{"formula": "TaNb₆VC₄", "sg": "P3m1", "xc": "optB88-vdW", "calculated band gap [eV]": 0.0}
{"formula": "dihafnium sulfide", "sg": "P6₃/mmc", "xc": "DFT (r2SCAN)", "Hf 5d PDOS at E_F (states/eV/Hf atom)": 0.49, "S 3p PDOS at E_F (states/eV/S atom)": 0.021}
{"formula": "V₄AlSn", "sg": "Cmmm", "xc": "DFT (r2SCAN)", "root-mean-square band velocity at E_F [10⁵ m/s]": 1.72, "ω_p,a [eV]": 2.42, "b-axis plasma frequency [eV]": 0.69, "ω_p,c [eV]": 2.60}
{"formula": "Ir(111) on Ga2O3(010) (β-gallia structure)", "xc": "r2SCAN+rVV10", "remark": "this method failed a lab check: a work of adhesion's change between two substrates", "interfacial work of separation [J/m2]": 2.12, "effective work of adhesion min(W_sep, 2γ_metal) [J/m2]": 2.12, "contact angle [degrees]": 106}
{"formula": "Ni₇Ge₈", "sg": "P2/m", "xc": "DFT (r2SCAN)", "absorptive part of the interband relative permittivity at 3 eV": 12, "absorptive part of the interband relative permittivity at 5 eV": 13}
{"formula": "BaCe₂NiS₅", "sg": "I4/mcm", "xc": "r2SCAN shifted to the HSE06 gap", "index of refraction at 589 nm for light polarized perpendicular to the c-axis": 3.00, "refractive index along the c axis at 589 nm": 3.98}
{"formula": "YHfFe10", "sg": "Pmmm", "xc": "DFT (r2SCAN)", "Y 4d PDOS at E_F (states/eV/Y atom)": 0.36, "Hf 5d PDOS at E_F (states/eV/Hf atom)": 0.33, "Fe 3d PDOS at E_F (states/eV/Fe atom)": 0.43}
{"formula": "La₅Cu₄As₄O₄Cl₂", "sg": "I4/mmm", "xc": "DFT (r2SCAN)", "arsenic 4s occupation number per atom": 1.6, "barycentre of the filled part of the As 4s band referenced to the Fermi energy [eV]": -11.16, "arsenic 4p occupation number per atom": 3.9, "barycentre of the filled part of the As 4p band referenced to the Fermi energy [eV]": -3.32, "oxygen 2p occupation number per atom": 4.7, "barycentre of the filled part of the O 2p band referenced to the Fermi energy [eV]": -3.50}
{"formula": "C₂₀H₁₈Br₂O₄", "sg": "P-1", "xc": "hybrid DFT (HSE06)", "calculated band gap [eV]": 3.7}
{"formula": "Mg₂Cu₃Ga", "sg": "P6₃/mmc", "xc": "DFT (r2SCAN)", "cell volume per atom [Å^3/atom]": 14}
{"formula": "CaSmCuO3Cl", "sg": "P4/nmm", "xc": "DFT (r2SCAN)", "remark": "without LO-TO splitting", "maximum zone-center phonon frequency (no LO-TO splitting) [cm-1]": 574}
{"formula": "Ca3Y2ScSe6", "sg": "C2/m", "xc": "DFT (r2SCAN)", "spectral width of the hyperbolic regime [eV]": 0.09, "avg. Im ε_inter for λ from 800 to 2500 nm": 3.5}
{"formula": "KCd₄As₃", "sg": "R-3m", "case": "(0001)-oriented surface, top layer half a layer of K, then As", "xc": "r2SCAN+rVV10", "electron work function [eV]": 1.6}
{"formula": "LiMg2NiO4", "sg": "C2/m", "case": "double counting: following, bands: r2scan, kelvin: 600", "xc": "r2SCAN+DMFT at 600 K", "proportion of states on the magnetic ions at the poorer edge of the DMFT band gap, defined as 0 if the gap is absent or set by a broad band [%]": 49}
{"formula": "lanthanum copper oxyselenide", "sg": "P4/nmm", "case": "F substituting for O, under the most favorable growth conditions for the defect", "xc": "r2SCAN with HSE06 band edges", "remark": "further charges may be stable", "ΔE_f(q = +1) with the Fermi energy at the VBM [eV]": -0.58, "ΔE_f(q = 0) with the Fermi energy at the VBM [eV]": 2.11}
{"formula": "Ga₂CrS₄", "sg": "P-1", "xc": "r2SCAN+rVV10", "unsigned quadrupole coupling constant (QCC) of Cr [MHz]": 16.2, "frequency of the uppermost Cr NQR line [MHz]": 8.16}
{"formula": "delafossite AgScO2", "sg": "R-3m", "xc": "DFT (r2SCAN)", "silver 4d occupation number per atom": 9.7, "occupied Ag 4d band center relative to the valence band maximum [eV]": -2.85, "scandium 3d occupation number per atom": 1.2, "occupied Sc 3d band center relative to the valence band maximum [eV]": -3.27, "oxygen 2p occupation number per atom": 5.0, "occupied O 2p band center relative to the valence band maximum [eV]": -2.92}
{"formula": "Hf₂FeIr", "sg": "P4/mmm", "xc": "DFT (r2SCAN)", "ρ_calc [g/cc]": 15.2}
{"formula": "BiTeSe", "sg": "C2/m", "xc": "HSE06+SOC", "undoped Seebeck coefficient at 300 K [uV/K]": 173, "undoped Seebeck coefficient at 600 K [uV/K]": 119, "undoped Seebeck coefficient at 900 K [uV/K]": 73}
{"formula": "Rb₂SrCr₂O₈", "sg": "R-3m", "case": "conduction electrons", "xc": "HSE06+SOC", "largest ratio of power factor to scattering time at 300 K [×10¹⁰ W/(m K² s)]": 12, "largest ratio of power factor to scattering time at 600 K [×10¹⁰ W/(m K² s)]": 14, "largest ratio of power factor to scattering time at 900 K [×10¹⁰ W/(m K² s)]": 14}
{"formula": "Zr₃Ni₂", "sg": "P4/mbm", "xc": "DFT (r2SCAN)", "main component V_zz of the EFG tensor at Ni [×10²¹ V/m²]": 4.03, "Ni-site field-gradient asymmetry parameter": 0.87, "unsigned quadrupole coupling constant (QCC) of Ni [MHz]": 15.8, "frequency of the uppermost Ni NQR line [MHz]": 8.83}
{"formula": "Fe₃CoSi₄", "sg": "R3", "case": "(0001)-plane biaxial strain: +1.2%", "xc": "WC", "density of electronic states g(E) within roughly 0.2 eV on either side of the Fermi level [states/eV per atom]": 0.819, "near-E_F spin polarization [%]": 8.10, "maximum local spin moment [μB]": 0.550}
{"formula": "P4₂/mnm SnO₂(100) on top of Pm-3m SrTiO₃(100), lattice match 2", "xc": "r2SCAN+rVV10", "interfacial work of separation [J/m2]": 1.08, "shortest nearest-neighbor distance across the interface [Å]": 2.01, "interfacial dipole [eV]": 0.962}
{"formula": "CaLa₄Al₅", "sg": "P4/mmm", "xc": "DFT (r2SCAN)", "absorptive part of the interband relative permittivity at 3 eV": 11, "absorptive part of the interband relative permittivity at 5 eV": 4.3}
{"formula": "Ba₃ScIn₄", "sg": "P4/mmm", "xc": "DFT (r2SCAN)", "Ba 5d PDOS at E_F (states/eV/Ba atom)": 0.48, "Sc 3d PDOS at E_F (states/eV/Sc atom)": 0.80, "In 5s PDOS at E_F (states/eV/In atom)": 0.048, "In 5p PDOS at E_F (states/eV/In atom)": 0.68}
{"formula": "VCrB₂", "sg": "Amm2", "xc": "DFT (r2SCAN)", "B–B nearest-neighbor distance [Å]": 1.77, "nearest-neighbour Cr–B distance [Å]": 2.18, "nearest-neighbour V–B distance [Å]": 2.19}
{"formula": "SrP3", "sg": "C2/m", "xc": "DFT (r2SCAN)", "CBM effective mass [m_0]": 0.42}
{"formula": "ordered Cd₀.₇₅Zn₀.₂₅Te", "sg": "P-43m", "case": "Te-on-Zn antisite defect", "xc": "r2SCAN+rVV10 with HSE06 band edges", "unpaired-spin count for q = +2": 0.00, "unpaired-spin count for q = +1": 1, "unpaired-spin count for q = 0": 0.00, "unpaired-spin count for q = -1": 1, "unpaired-spin count for q = -2": 0.00}
{"formula": "potassium bromate", "sg": "R3m", "xc": "DFT (r2SCAN)", "frequency of the strongest Raman-active phonon [cm-1]": 800, "area fraction of the most intense Raman line in per cent": 48, "scattering efficiency of the strongest Raman-active phonon [×10⁻⁹ per cm per sr]": 420, "Raman scattering efficiency dS/dΩ summed over all modes [×10⁻⁹ per cm per sr]": 890, "average high-frequency dielectric constant ε_∞": 2.76}
{"formula": "Ru₃Al₂Si₃", "sg": "P-1", "case": "Dy substituting for Ru, atomic position 2i: 0.04, 0.29, 0.42", "xc": "DD-RSH-CAM", "remark": "further charges may be stable; 4f levels left out", "(+/0) defect level above the top of the valence band [eV]": 0.05, "(+/0) defect level below the bottom of the conduction band [eV]": 0.37, "(0/−) defect level above the top of the valence band [eV]": 0.10, "(0/−) defect level below the bottom of the conduction band [eV]": 0.32}
{"formula": "Rb₂Mg₅As₄", "sg": "Cmcm", "case": "As vacancy, at (0, 0.27, 0.1), Wyckoff 8f, defect E_form minimized over allowed chemical potentials", "xc": "r2SCAN+rVV10 with HSE06 band edges", "ΔE_f(q = +3) with the Fermi energy at the VBM [eV]": 0.00, "ΔE_f(q = +2) with the Fermi energy at the VBM [eV]": -0.09, "ΔE_f(q = +1) with the Fermi energy at the VBM [eV]": 0.32, "ΔE_f(q = 0) with the Fermi energy at the VBM [eV]": 2.07, "ΔE_f(q = -1) with the Fermi energy at the VBM [eV]": 4.39, "ΔE_f(q = -2) with the Fermi energy at the VBM [eV]": 7.01}
{"formula": "Zn₃BeS₄", "sg": "I-42m", "case": "300 K", "xc": "DFT (r2SCAN)", "median phonon MFP for thermal transport [nm]": 240, "v_median of heat-carrying phonons [km/s]": 3.2, "median heat-carrier lifetime [ps]": 73}